{"compound": "monoclinic Rb₂HfSe₃", "space_group": "No. 15", "method": "r²SCAN+rVV10", "volume of the conventional unit cell (24 atoms) [Å³]": 805.0, "volume per atom [Å³]": 33.54}
{"compound": "hexagonal ScGa₃C₃", "space_group": "No. 194", "method": "r²SCAN+rVV10", "volume of the conventional unit cell [Å³]": 167.8, "number of atoms in the cell": 14, "volume per atom [Å³]": 11.99}
{"compound": "orthorhombic Sr₂GaBiSb", "space_group": "No. 59", "method": "r²SCAN+rVV10", "volume of the conventional unit cell (10 atoms) [Å³]": 334.8}
{"compound": "Ba2MnS3", "space_group": "Pnma", "method": "r2SCAN meta-GGA", "remark": "not the ground state", "volume of the conventional unit cell (24 atoms) [Å³]": 661.4}
{"compound": "NiAl3", "space_group": "Pmmm", "method": "DFT-LDA", "volume of the conventional unit cell [Å³]": 53.90, "number of atoms in the cell": 4}
{"compound": "rhombohedral Sn₂STe", "space_group": "No. 166", "method": "SCAN+rVV10", "volume of the conventional unit cell (hexagonal axes, 12 atoms) [Å³]": 332.3}
{"compound": "YTaO4", "space_group": "P-4m2", "method": "DFT (PBEsol)", "volume of the conventional unit cell (Z = 1) [Å³]": 67.46}
{"compound": "hexagonal Rb₆PAs", "space_group": "No. 187", "method": "PBE+D3(BJ)", "volume of the conventional unit cell (8 atoms) [Å³]": 333.0}
{"compound": "triclinic Mn₂GeTaSe₆", "space_group": "No. 2", "method": "r²SCAN+rVV10", "volume of the conventional unit cell (Z = 2) [Å³]": 458.8}
{"compound": "FeAu4", "space_group": "I4/m", "method": "r2SCAN meta-GGA", "volume of the conventional unit cell (Z = 2) [Å³]": 167.1}
{"compound": "monoclinic Ti₆C₅O", "space_group": "No. 12", "method": "r2SCAN meta-GGA", "volume of the conventional unit cell [Å³]": 241.4, "number of formula units Z": 2}
{"compound": "cubic Sr₂BeH₆", "space_group": "No. 225", "method": "r²SCANh", "volume of the conventional unit cell (Z = 4) [Å³]": 382.7}